First-principles data

According to r²SCAN, orthorhombic NiScGe<sub>3</sub> (space group Cmmm) has a density of 6.36 g/cm^3.
At the r2SCAN with HSE06 band edges level, a C<sub>N</sub> center in orthorhombic Ti<sub>3</sub>O<sub>3</sub>N<sub>2</sub> (space group Cmcm) (in equilibrium with the phases into which the crystal would decompose) (remark: further charges may be stable) shows an E<sub>f</sub>(q = +1, E<sub>F</sub> = E<sub>VBM</sub>) of 2.98 eV, an E<sub>f</sub>(q = 0, E<sub>F</sub> = E<sub>VBM</sub>) of 4.47 eV and an E<sub>f</sub>(q = -1, E<sub>F</sub> = E<sub>VBM</sub>) of 5.24 eV.
At the r²SCAN level, ScZr2 (space group C2/c) shows a small-sphere absorption in water over the 400–700 nm range of 13 μm²/μm³ and a small-sphere absorption in water over the 700–1350 nm range of 4.5 μm²/μm³.
At the r2SCAN+rVV10 level, p-dichlorobenzene (C<sub>6</sub>H<sub>4</sub>Cl<sub>2</sub>) (space group P2<sub>1</sub>/c) shows a ⟨V<sub>Bader</sub>⟩(C) of 10.3 Å^3, a ⟨V<sub>Bader</sub>⟩(H) of 6.2 Å^3 and a ⟨V<sub>Bader</sub>⟩(Cl) of 29.7 Å^3.
At the GGA-PBEsol level, tetragonal Al<sub>4</sub>NiIrRu<sub>4</sub> (space group P4mm) shows an enthalpy of formation of -0.47 eV atom⁻¹.
At the r²SCAN level, hexagonal Au<sub>3</sub>Zr<sub>3</sub>Mg<sub>2</sub> (space group P6<sub>3</sub>/mcm) shows a cell volume per atom of 19.8 Å3/atom.
According to r2SCAN+rVV10, tetragonal Co<sub>3</sub>MgCa<sub>2</sub>NaSi<sub>3</sub> (space group P4/nmm) has a rigidity modulus of 37 GPa and a tensile modulus of 87 GPa.
According to r²SCAN, rhombohedral Zr<sub>3</sub>SrN<sub>4</sub> (space group R-3m) has an imaginary part of the dielectric constant due to interband transitions at 3 eV of 2.0 and an imaginary part of the dielectric constant due to interband transitions at 5 eV of 4.9.
According to r²SCAN, Pd4SbP (space group Cmc21) has a plasma frequency ω<sub>p</sub> of 3.76 eV, an rms band velocity at the Fermi level of 5.40 ×10⁵ m/s, a ρλ of 19.6 ×10⁻¹⁶ Ω m², a lowest free-carrier plasma energy of 3.50 eV, a max. plasma freq. of 4.16 eV and a resistivity–mean free path product along the best axis of 16.1 ×10⁻¹⁶ Ω m².
At the r²SCAN level, Pr2SmN3 (space group P-3m1) shows a m<sub>e</sub>* in the ab plane of 0.12 m0 and an electron effective mass along [001] of 0.11 m0.
According to r2SCAN+rVV10 with HSE06 band edges, the Ba<sub>2</sub>PbO<sub>4</sub>(001)/Si(100) interface has a valence band offset ΔE<sub>v</sub> (positive if lower in the substrate) of -2.70 eV and a conduction band offset ΔE<sub>c</sub> (positive if lower in the substrate) of -1.41 eV.
According to GGA-PBEsol, zinc-blende magnesium selenide (+3% biaxial strain in the (001) plane) (remark: without LO-TO splitting) has a highest-frequency Γ mode without LO–TO splitting of 268 cm⁻¹.
At the r²SCAN level, tetragonal strontium magnesium tungstate shows a ⟨V<sub>Bader</sub>⟩(Sr) of 15.8 Å^3, a ⟨V<sub>Bader</sub>⟩(Mg) of 4.5 Å^3, a ⟨V<sub>Bader</sub>⟩(W) of 8.3 Å^3 and a ⟨V<sub>Bader</sub>⟩(O) of 13.2 Å^3.
According to HSE, triclinic PbK<sub>4</sub>O<sub>4</sub> (space group P-1) has a computed minimum vertical gap between the valence and conduction bands of 3.23 eV and a computed band gap including spin-orbit coupling of 3.24 eV.
At the r²SCAN level, monoclinic NpK<sub>3</sub>O<sub>4</sub> (space group P2/c) shows a √⟨u²⟩ per Cartesian component for K at 0 K of 0.064 Å, a √⟨u²⟩ per Cartesian component for Np at 0 K of 0.029 Å and a √⟨u²⟩ per Cartesian component for O at 0 K of 0.061 Å.
According to GGA-PBEsol, a Mn<sub>Cr</sub> center in rhombohedral CrMo<sub>2</sub>VO<sub>6</sub> (space group R3) (1 in 4) (remark: doubtful) has a total spin moment per cell of 0.001 μB and a maximum spin magnetic moment on a single atom of 0.001 μB.
According to r2SCAN+U, monoclinic BaFe<sub>2</sub>P<sub>4</sub>O<sub>14</sub> (space group C2/c) has a hole effective mass along the b axis of 2.2 m0, a hole effective mass at 3° from the c axis of 5.7 m0 and an effective mass of holes at 3° to the bc-plane normal of 40 m0.
At the HSE level, tetragonal Be<sub>2</sub>BaAs<sub>2</sub> (space group I4/mmm) shows a computed band gap E<sub>g</sub> of 0.69 eV.
At the r2SCAN+rVV10 level, triclinic C<sub>11</sub>H<sub>16</sub>ClNO<sub>2</sub> (space group P-1) shows a Pugh's ratio B/G of 3.95, a longitudinal elastic wave velocity (v<sub>l</sub>) of 3.85 km/s, a sound velocity v<sub>T</sub> (shear mode) of 1.68 km/s, a mean sound speed of 1.89 km/s, a T<sub>D</sub> of 272 K and a minimum lattice thermal conductivity κ<sub>min</sub> of 0.94 W m⁻¹ K⁻¹.
At the r2SCAN+U+rVV10 level, trigonal VScTlCl<sub>6</sub> (space group P-31c) shows a hole eff. mass (ab plane) of 40 m0.
According to r²SCAN, orthorhombic Hf<sub>2</sub>CaSrO<sub>6</sub> (space group Imm2) has an average LO phonon energy of 60 meV.
At the r2SCAN+rVV10 with HSE06 band edges level, N on Te's site in Cu2MgGeTe4 (space group I-42m) (in the growth that favours it most) shows an E<sub>f</sub>(q = 0, E<sub>F</sub> = E<sub>VBM</sub>) of 2.81 eV and an E<sub>f</sub>(q = -1, E<sub>F</sub> = E<sub>VBM</sub>) of 2.86 eV.
At the r2SCAN+U level, orthorhombic CuPbRbF<sub>6</sub> (space group Imma) shows an E<sub>hull</sub> of 98 meV per atom, a density of 5.24 g/cm^3 and a SOC-corrected formation energy of -2.242 eV atom⁻¹.
According to r²SCAN, tetragonal ZnNi<sub>2</sub>Y<sub>5</sub> (space group I4/mcm) has a nearest-neighbour Ni–Ni distance of 2.71 Å, a distance between the nearest yttrium and nickel atoms of 2.85 Å and a distance between the nearest yttrium and zinc atoms of 3.21 Å.
According to r2SCAN+D4, a K<sub>Ba</sub> center (next to 1 Cu and 3 Ga) in monoclinic Ga<sub>2</sub>CuBa<sub>8</sub> (space group C2/m) (12.5% K) has a density of electronic states g(E) within roughly 0.4 eV on either side of the Fermi level of 0.976 states/eV per atom.
According to r2SCAN+rVV10, Rh(001) bonded to Ta<sub>3</sub>N<sub>5</sub>(110) (pseudobrookite structure) (remark: this method failed its lab check) has a work of interfacial separation per unit area of 2.58 J/m², an interfacial work of adhesion (bounded above by 2γ of the metal) of 2.58 J/m² and an equilibrium wetting angle θ<sub>eq</sub> of 99 °.
According to r²SCAN, tetragonal AlZnNi<sub>2</sub> (space group P4/mmm) (remark: metallic, and in good metals electrons carry most of the heat) has an electron thermal conductivity k<sub>e</sub> at 300 K (WF law) of 93 W m⁻¹ K⁻¹, a Pugh's ratio B/G of 3.10, a longitudinal elastic wave velocity (v<sub>l</sub>) of 5.75 km/s, a sound velocity v<sub>T</sub> (shear mode) of 2.73 km/s, a mean sound speed of 3.07 km/s, a T<sub>D</sub> of 403 K and a minimum lattice thermal conductivity κ<sub>min</sub> of 1.2 W m⁻¹ K⁻¹.
According to r2SCAN+rVV10, rhombohedral ScAgTl<sub>2</sub>Cl<sub>6</sub> (space group R-3) has a hole eff. mass (ab plane) of 1.9 m0 and an effective hole mass along the crystallographic c axis of 2.0 m0.
At the r²SCAN level, triclinic Ga<sub>2</sub>BaSiS<sub>6</sub> (space group P1) shows a powder SHG coefficient of 10.6 pm/V, a largest second-harmonic generation d coefficient for all-parallel polarisations of 15.8 pm/V and a Miller's ratio of 0.155 pm/V.
According to r²SCAN, PdSnS (space group P213) has a largest thickness-shear coupling k² of 0.0 %, a maximum e<sub>31</sub>,f of a clamped film of 0.08 C/m² and an energy harvesting figure of merit in the optimum orientation of 0.02 GPa.
At the PET-OMat-S (machine-learned potential) level, wurtzite Si<sub>0.5</sub>Ge<sub>0.5</sub> (+1.2% biaxial strain in the (0001) plane) shows a cell volume per atom of 22.4 Å3/atom.
At the WC level, cubic Al<sub>2</sub>Pd (space group Fm-3m) shows an enthalpy of formation of -0.63 eV atom⁻¹.